First-principles data

chloranil (C₆Cl₄O₂), (001) in-plane biaxial strain of +1.5% by rVV10 (remark: doubtful) → direction-averaged hole mass mh (harmonic mean) 2.421 mₑ
rocksalt AlN, uniaxial [001] strain of +1.5% by r2SCAN meta-GGA → direction-averaged hole mass mh (harmonic mean) 0.603 mₑ, total energy per atom referenced to zero strain 1.990 meV per atom, axial stress under uniaxial loading (tensile positive) 5.187 GPa
C₆H₁₀INO₂ (P1̄, no. 2), P = 4 GPa by r²SCAN+D3(BJ) → direction-averaged hole mass mh (harmonic mean) 2.432 mₑ
ordered In₀.₈Al₀.₂P₀.₄Sb₀.₆ (C2, no. 5), applied [001]–[010] shear of +1.8% by DFT (PBEsol) (remark: doubtful: the gap is so narrow that the bands may be inverted) → direction-averaged hole mass mh (harmonic mean) 0.062 mₑ
BiMoN₃ (Ama2, no. 40), +2% [100] uniaxial strain, lateral dimensions fixed by SCAN → direction-averaged hole mass mh (harmonic mean) 0.473 mₑ
ordered Ba₀.₅Sr₀.₅ZrO₃ (Pmma, no. 51), Pmma configuration, 67% heteroatomic pairs by DFT (PBEsol) (remark: doubtful) → direction-averaged hole mass mh (harmonic mean) 4.577 mₑ
ordered NaBeAs₀.₂₅P₀.₇₅ (Imm2, no. 44) by r2SCAN meta-GGA → direction-averaged hole mass mh (harmonic mean) 0.397 mₑ, ω_max(Γ) of the simulation cell 666.2 cm⁻¹, excess enthalpy over a mechanical mixture of P63/mmc NaBeP and P63/mmc NaBeAs 3.275 meV per atom
Al₂GaTe₃ (C2/m, no. 12) by DFT-LDA → direction-averaged hole mass mh (harmonic mean) 0.494 mₑ
W₂MoS₄Te₂ (Cm, no. 8), uniaxial [010] strain of +1% by r²SCAN+D3(BJ) → direction-averaged hole mass mh (harmonic mean) 0.814 mₑ, total energy per atom referenced to zero strain 1.120 meV per atom, axial stress under uniaxial loading (tensile positive) 1.822 GPa
BeMg₂ZnS₄ (P4̄2m, no. 111) by DFT (PBEsol) (remark: doubtful) → direction-averaged hole mass mh (harmonic mean) 0.611 mₑ
WSCl₄ (P1̄, no. 2) by DFT-LDA (remark: doubtful) → direction-averaged hole mass mh (harmonic mean) 2.352 mₑ
ordered Mg₀.₂Cd₀.₈Te (R3m, no. 160) by r²SCAN+SOC → direction-averaged hole mass mh (harmonic mean) 0.220 mₑ